Task: estimate the r2SCAN result for BaNbSbO6 (space group P-31c) (remark: without LO-TO splitting).
Answer: highest zone-center phonon frequency 716 cm-1

Q: What does r2SCAN+U give for MgV5O12 (space group P1)?
A: The shear modulus is 66.9 GPa, the Young's modulus is 171 GPa, the Poisson ratio is 0.28, the density is 4.11 g/cm³, the hydrostatic bulk modulus is 124 GPa and the universal anisotropy index is 0.29.

Q: What does r2SCAN+rVV10 give for AsPO4 (space group Pnma) (calculated at 300 K)?
A: The frequency below which heat is carried (50%) is 66 cm-1 and the frequency below which heat is carried (90%) is 234 cm-1.

Task: estimate the r2SCAN result for NpRhIr2B2 (space group Cmmm).
Answer: states at Fermi level with spin-orbit coupling 0.43 per eV per atom